Simulation summary

formula; symmetry; method; remark; total spin moment per formula unit [μB]
Mn2FeSn3; Cmmm, #65; GGA-PBEsol; other calculations of this phase find no net moment; 5.80
TlCu3S2; P-3m1, #164; r2SCAN+rVV10; -; 0.00
V3Si2C2N3; R3m, #160; r²SCAN; "doubtful; another spin order may be lower"; 2.69
NdAuSb; P63/mmc, #194; GGA-PBE; 4f moments left out; 0.00
ZrCo5; F-43m, #216; HSE; -; 7.91
MnFe7; Cmmm; LDA (VWN); another spin order may be lower; 15.27
LiCu4O5; I4/m, #87; GGA-PBEsol; -; 0.00
RbBi2F7; Cmcm, #63; r²SCAN; -; 0.00